Simulation summary

ZnBaSi (space group P-6m2) / r2SCAN meta-GGA / barium 5p occupation number per atom: 6.0 / occupied Ba 5p band centre relative to E_F: -13.88 eV / zinc 3d occupation number per atom: 10 / occupied Zn 3d band centre relative to E_F: -7.49 eV / silicon 3p occupation number per atom: 4.2 / occupied Si 3p band centre relative to E_F: -1.92 eV
CaMg2Ag2 (space group I4/mmm) / r2SCAN meta-GGA / silver 4d occupation number per atom: 9.9 / occupied Ag 4d band centre relative to E_F: -5.26 eV
C10H12N2O6SZn (space group C2/c) / r²SCAN+rVV10 / carbon 2p occupation number per atom: 2.8 / normalized first moment of the occupied C 2p projected density of states about the VBM: -4.72 eV / oxygen 2p occupation number per atom: 5.0 / normalized first moment of the occupied O 2p projected density of states about the VBM: -3.24 eV / sulfur 3p occupation number per atom: 1.2 / normalized first moment of the occupied S 3p projected density of states about the VBM: -6.01 eV
Ga2Co3La (space group P6/mmm) / r2SCAN meta-GGA / gallium 4s occupation number per atom: 1.1 / occupied Ga 4s band centre relative to E_F: -7.18 eV / gallium 4p occupation number per atom: 2.4 / occupied Ga 4p band centre relative to E_F: -3.49 eV